{"formula": "MoNi9Ga2", "sg": "P4/mmm, no. 123", "xc": "r²SCAN", "L* (CIELAB colour)": 85, "a* (CIELAB colour)": 1, "CIELAB b* (+ yellow, − blue)": 2, "C* value in CIELAB color space": 2}
{"formula": "SmTiGe", "sg": "P4/nmm, no. 129", "xc": "r²SCAN", "L* (CIELAB colour)": 74, "a* (CIELAB colour)": -2, "CIELAB b* (+ yellow, − blue)": 0.00, "C* value in CIELAB color space": 2}
{"formula": "Ti5Zn2C3", "sg": "R-3m, no. 166", "xc": "r²SCAN", "L* (CIELAB colour)": 69, "a* (CIELAB colour)": 4, "CIELAB b* (+ yellow, − blue)": -9, "C* value in CIELAB color space": 10}
{"formula": "V6CrFe2", "sg": "P-3m1, no. 164", "xc": "r²SCAN", "L* (CIELAB colour)": 81, "a* (CIELAB colour)": 1, "CIELAB b* (+ yellow, − blue)": 1, "C* value in CIELAB color space": 2}
{"formula": "CaY2Pt3", "sg": "P4/mmm, no. 123", "xc": "r²SCAN", "L* (CIELAB colour)": 80, "a* (CIELAB colour)": 2, "CIELAB b* (+ yellow, − blue)": 16, "C* value in CIELAB color space": 16}
{"formula": "Ca5Rh2Ag", "sg": "I4/mcm, no. 140", "xc": "r²SCAN", "L* (CIELAB colour)": 78, "a* (CIELAB colour)": 1, "CIELAB b* (+ yellow, − blue)": 1, "C* value in CIELAB color space": 1}
{"formula": "Au14ZnIn", "sg": "P4/mmm, no. 123", "xc": "r²SCAN", "L* (CIELAB colour)": 84, "a* (CIELAB colour)": 17, "CIELAB b* (+ yellow, − blue)": 17, "C* value in CIELAB color space": 24}
{"formula": "Hf6ZnAl", "sg": "P4/mmm, no. 123", "xc": "r²SCAN", "L* (CIELAB colour)": 82, "a* (CIELAB colour)": -1, "CIELAB b* (+ yellow, − blue)": 3, "C* value in CIELAB color space": 3}